First-principles data

r²SCAN run on kesterite-type ZnCu2SiSe4 (remark: signs depend on the cell's orientation) finished: piezoelectric matrix element d14 (strain-charge form) = -1.4 pC/N, piezoelectric matrix element d15 (strain-charge form) = 0.0 pC/N, piezoelectric matrix element d31 (strain-charge form) = -0.7 pC/N, piezoelectric matrix element d36 (strain-charge form) = -0.2 pC/N